Calculated properties

α-lead dioxide was studied in PET-OMat-S (machine-learned potential), where its volume of the conventional unit cell equals 172.7 Å³ and its number of atoms in the cell equals 12.

Within DFT (PBE), Be2 Ir1 (space group P-62m, No. 189) is found to have a volume of the conventional unit cell of 97.92 Å³ and a number of formula units Z of 3.